Calculated properties

* tellurium (R-3, #148): r2SCAN+rVV10 ∂Eg/∂p -221 meV/GPa, computed band-gap deformation potential dE_g/d ln V 4.14 eV, computed volume deformation potential of the minimum direct band gap 3.75 eV, inverse volume compressibility 18.8 GPa [measured: Te (P3121): pressure slope of the gap -190 meV/GPa, bulk modulus 23 GPa (298 K)]
* NiSb3O6 (P1, #1): r2SCAN+U+rVV10 net spin moment 0.0 Bohr magnetons per atom